Compound  Space group  System  Method  Result  measured
CaHgI2  R-3m  -  r²SCANh  calculated smallest direct gap 4.287 eV  -
Na2TlIrF8  Cmmm  -  r2SCAN  energy above the ground-state hull 62 meV/atom; cohesive energy (E_coh) 3.74 eV/atom; ρ 5.73 g/cm^3; ΔHf (incl. SOC) -2.211 eV/atom  -
B1 cadmium monoxide  -  under uniaxial strain of -1.6% in the [001] direction  HSE06  calculated smallest direct gap 2.272 eV; E_strained − E_unstrained 1.433 meV/atom; σ_uniaxial (tensile > 0) -2.243 GPa  CdO (Fm-3m): smallest direct gap = 2.22 eV (polycrystal, optical, degenerate n-type, annealed at 800 C, Burstein shifted, photocurrent spectroscopy)
Ca2CoTaO6  P21/c  -  r²SCAN+U  G-modulus 110 GPa; E 279 GPa  -
Pr2Ga2Ge  Immm  -  r2SCAN  E_form -0.64 eV/atom  -
Rb2SnAsH  P21/m  -  r²SCAN+rVV10  electric field gradient Vzz at H 0.64 ×10²¹ V/m²; hydrogen electric field gradient (EFG) asymmetry parameter 0.09; H NQCC (absolute value) 0.044 MHz; highest pure quadrupole resonance frequency of hydrogen 0.034 MHz  -
La2IrAgZn4  Amm2  -  r2SCAN  ⟨V_Bader⟩(La) 22.1 Å3; ⟨V_Bader⟩(Ir) 24.9 Å3; ⟨V_Bader⟩(Ag) 21.6 Å3; ⟨V_Bader⟩(Zn) 17.4 Å3  -
KNa2IrBr6  R3  -  r²SCAN+rVV10  volume per atom 29.2 Å^3/atom  -
BiMgVO5  P21/c  free holes  r²SCAN with spin–orbit coupling  Seebeck coefficient S at T = 600 K and doping concentration 1e+18 cm⁻³ 801 μV K⁻¹; Seebeck coefficient S at T = 600 K and doping concentration 1e+19 cm⁻³ 603 μV K⁻¹; Seebeck coefficient S at T = 600 K and doping concentration 1e+20 cm⁻³ 404 μV K⁻¹; Seebeck coefficient S at T = 600 K and doping concentration 1e+21 cm⁻³ 203 μV K⁻¹  -
CeAuAl  Pnma  -  r2SCAN  per-atom electron population of the occupied Ce(5d) states 2.2; occupied Ce 5d band centre relative to EF -2.37 eV; per-atom electron population of the occupied Ce(4f) states 1.2; occupied Ce 4f band centre relative to EF -0.34 eV; per-atom electron population of the occupied Au(5d) states 9.5; occupied Au 5d band centre relative to EF -5.22 eV  -
SrAlAgSn2  I-4m2  -  r²SCAN+D3(BJ)  electronic density of states near the Fermi level (within about 0.2 eV) 0.301 states/eV per atom  -
CoPdNi2Si4  Pm  -  SevenNet-0 (machine-learned potential)  E_form -0.52 eV/atom  -